{"formula": "C4H12N6NiS2", "sg": "P21/c", "xc": "r²SCAN+rVV10 shifted to the HSE06 gap", "refractive index for 589 nm light polarised parallel to the b-axis": 1.78, "RI at 589 nm (12° from the c axis)": 1.83, "refractive index at 589 nm for light polarized at 19° to a": 1.95}
{"formula": "orthorhombic silver oxide", "sg": "Cmcm, #63", "observed": "Ag2O (Pn-3m): refractive index 2.7", "xc": "r²SCAN shifted to the HSE06 gap", "refractive index along the a axis at 589 nm": 3.54, "refractive index for 589 nm light polarised parallel to the b-axis": 3.36, "nc(589 nm)": 3.23}
{"formula": "Yb2P2O7", "sg": "C2/m", "xc": "r²SCAN shifted to the HSE06 gap", "RI at 589 nm (37° from the c axis)": 1.87, "refractive index at 589 nm for light polarized at 27° to a": 1.89, "refractive index for 589 nm light polarised parallel to the b-axis": 1.90}
{"formula": "orthorhombic iodine heptafluoride", "sg": "Aea2, #41", "xc": "r²SCAN+rVV10 shifted to the HSE06 gap", "refractive index along the a axis at 589 nm": 1.50, "refractive index for 589 nm light polarised parallel to the b-axis": 1.50, "nc(589 nm)": 1.51}